Computed values

DFT (PBEsol) run on hexagonal MoRu5 intermetallic (P-62m) finished: unit cell volume (6 atoms) = 81.81 Å³
rev-vdW-DF2 run on trigonal NbSi3C3Sn (P3m1) finished: volume of the unit cell = 107.3 Å³, number of formula units Z = 1
HSE06 hybrid DFT run on monoclinic Sn2Ge3C (Cm) finished: unit-cell volume = 263.4 Å³, number of atoms in the cell = 12
revPBE+D3 run on bcc cesium finished: volume of the conventional unit cell (2 atoms) = 235.8 Å³
DFT (PBE) run on hexagonal Er3CoGaS7 (erbium cobalt gallium sulfide) (P63) finished: unit cell volume (24 atoms) = 476.4 Å³
r2SCAN+rVV10 run on tetragonal Pt2SeBr2 (I41/amd) finished: cell volume (20 atoms) = 665.4 Å³
r2SCAN meta-GGA run on monoclinic PtAg5 intermetallic (Cm) finished: volume of the conventional unit cell = 202.3 Å³, number of atoms in the cell = 12
PET-OMat-S (machine-learned potential) run on Be2Si2PBi3 (C2) finished: volume of the conventional unit cell (Z = 2) = 395.3 Å³
r2SCAN+rVV10 run on Ca3Al2Si3O12 (Ia-3d) finished: unit cell volume (160 atoms) = 1650 Å³
r2SCAN meta-GGA run on In3BN2As2 (Pmm2) finished: unit cell volume = 143.7 Å³, number of atoms in the cell = 8, volume per atom = 17.96 Å³
r2SCAN+rVV10 run on rhombohedral Ti2AsF (R-3m) finished: volume of the unit cell (hexagonal axes) = 359.8 Å³, number of atoms in the cell = 24
SevenNet-l3i5 (machine-learned potential) run on Ga3ScO6 (R3) finished: unit cell volume (hexagonal axes, Z = 3) = 316.1 Å³
r2SCAN meta-GGA run on orthorhombic ScAlN2 (scandium aluminum nitride) (Pna21) finished: unit cell volume = 193.9 Å³, number of formula units Z = 4
DFT (PBEsol) run on monoclinic ordered In0.25Al0.75 (C2/m) finished: volume of the conventional unit cell (8 atoms) = 149.2 Å³
GFN1-xTB (tight binding) run on rhombohedral titanium(III) oxide (Ti2O3) (R-3c) finished: volume of the conventional unit cell (hexagonal axes) = 284.1 Å³, number of atoms in the cell = 30, volume per atom = 9.470 Å³
WC run on rhombohedral InRhF6 (indium rhodium fluoride) (R-3) finished: unit cell volume (hexagonal axes, 24 atoms) = 319.2 Å³
DFT (PBEsol) run on monoclinic Gd6As2P3Te (C2/m) finished: unit cell volume = 580.2 Å³, number of formula units Z = 2
r2SCAN+rVV10 run on orthorhombic Rb4P21I (Cmcm) finished: unit-cell volume (Z = 4) = 2850 Å³
r2SCAN meta-GGA run on monoclinic NiPtSn intermetallic (P21/m) finished: cell volume V = 93.66 Å³, number of atoms in the cell = 6, volume per atom = 15.61 Å³
r2SCAN meta-GGA run on orthorhombic Ti2MoFe intermetallic (Pmma) finished: unit cell volume (Z = 2) = 117.1 Å³, volume per atom = 14.64 Å³
DFT (PBEsol) run on rhombohedral AuSbO2 (R-3m) finished: volume of the unit cell (hexagonal axes) = 204.2 Å³, number of formula units Z = 3
r2SCAN+rVV10 run on Mg5Bi2Se2 (I-42d) finished: unit cell volume (144 atoms) = 4084 Å³
r2SCAN meta-GGA run on Cu3SbTe4 (I-42m) finished: unit cell volume (Z = 2) = 445.4 Å³
HSE06 hybrid DFT run on Ga3Al2As4Sb (Cm) finished: unit cell volume (20 atoms) = 481.9 Å³